First-principles data

We ran r2SCAN+rVV10 on BiGa₂Te₄ in I4/m and found that its spacing between the uppermost valence band and the next one of like spin is 0.06 eV.
We ran r2SCAN+rVV10 on K₂Zn₃Cl₈ in C2/m and found that its conduction-band effective mass at 4° from the a axis is 0.45 m_0, its electron effective mass along b is 0.47 m_0 and its electron mass 4° off the ab-plane normal is 0.52 m_0.